When substitutional oxygen on the sulfur site in BS$_2$ (P2$_1$/c, monoclinic) (4e site at (0.24, 0.03, 0.27), most favorable growth conditions for the defect) is calculated with r2SCAN+rVV10 with HSE06 band edges, the formation energy (E$_F$ = E$_g$/2) is 0.50 eV.
When Ce on Cu's site in Cu2TiSe3 (C2/m) (site 4i at 0.04 0 0.16, in the growth that favours it most) is calculated with r2SCAN with HSE06 band edges (remark: further charges may be stable), the formation energy (E$_F$ = E$_g$/2) is 1.67 eV.